Simulation summary

We ran HSE06 + SOC on holes in ordered BiTe0.5S2.5 (Cmcm, No. 63) and found that its Seebeck coefficient at 600 K (doping 1e+18 per cm³) is 322 μV/K, its Seebeck coefficient at 600 K (doping 1e+19 per cm³) is 440 μV/K, its Seebeck coefficient at 600 K (doping 1e+20 per cm³) is 254 μV/K and its Seebeck coefficient at 600 K (doping 1e+21 per cm³) is 97 μV/K.
When VPd5Cu4 (Pmma, No. 51) is calculated with r²SCAN, the mean Bader basin volume (V) is 10.0 Å³, the mean Bader basin volume (Pd) is 16.1 Å³ and the mean Bader basin volume (Cu) is 11.1 Å³.